Computed values

* Pb4MgTeSe4 in I4/m: HSE (remark: doubtful: it includes the strain energy of another functional's geometry) energy of formation -0.69 eV per atom
* CoNi₂ in C2/m: OFR2 (remark: doubtful: it includes the strain energy of another functional's geometry) energy of formation -0.01 eV per atom
* BaTiAs2O8 in C2/m: SevenNet-0 (machine-learned potential) energy of formation -2.12 eV per atom
* V₅B₆ in Pmma: r²SCAN energy of formation -0.89 eV per atom
* ordered AlP₀.₈Sb₀.₂ in Imm2: r²SCAN energy of formation -0.61 eV per atom
* Ta₇Li₆ in R3̄m: r²SCAN energy of formation 0.47 eV per atom
* La₂HfO₄ in Pbam: r2SCAN+rVV10 energy of formation -3.43 eV per atom
* Hf₂Pt₃ in I4/mmm: r²SCAN energy of formation -1.18 eV per atom
* BaPd2Bi2 in I4/mmm: r2SCAN+rVV10 energy of formation -0.67 eV per atom
* Ag2Cu2SeO5 in P21: r2SCAN+rVV10 energy of formation -0.60 eV per atom
* HfMn₂Pd₉ in P4/mmm: r²SCAN energy of formation -0.54 eV per atom
* LaAlN2 in P4/nmm: r2SCAN+rVV10 energy of formation -1.56 eV per atom
* V₇Sb₃O₂₄ in P1: r2SCAN+U energy of formation -2.12 eV per atom
* HfSbS in C2/m: r²SCAN energy of formation -1.06 eV per atom
* Cu₂TiO₄ in I4₁/amd: r²SCAN energy of formation -1.79 eV per atom
* Pb₄Zn₃S₇ in R3m: GGA-PBEsol energy of formation -0.48 eV per atom
* Sn₃S₂Se₂Te₂ in P3m1: BEEF-vdW energy of formation -0.23 eV per atom
* CaCuSi in P-6m2: r²SCAN energy of formation -0.42 eV per atom
* CaNiZn₄ in P6̄m2: SevenNet-0 (machine-learned potential) energy of formation -0.28 eV per atom
* LaMn₂Ga₂ in I4/mmm: MACE-MPA-0 (machine-learned potential) (remark: not the ground state) energy of formation -0.31 eV per atom
* LiGaSe2 in Pna21: GGA-PBE energy of formation -0.92 eV per atom
* K7Ag3O8 in P1: r²SCAN energy of formation -1.01 eV per atom
* wurtz-stannite Li₂CdGeS₄: r²SCAN energy of formation -1.00 eV per atom
* Li₄GeS₄ in Pnma: SCAN energy of formation -1.22 eV per atom